Computed values

At the DFT-r2SCAN level, Cs2ZnAlAs2Br in No. 119 shows a unit cell volume (14 atoms) of 417.9 Å³.

At the DFT-PBEsol level, SnPbSe2 in No. 123 shows a cell volume of 109.7 Å³, a number of atoms in the cell of 4 and a volume per atom of 27.43 Å³.

At the DFT-HSE06 level, ScSe2 in C2/m shows a conventional cell volume (12 atoms) of 293.9 Å³.

According to DFT-PBEsol, W3Cu2Al4 in No. 12 has a unit-cell volume (Z = 2) of 255.8 Å³.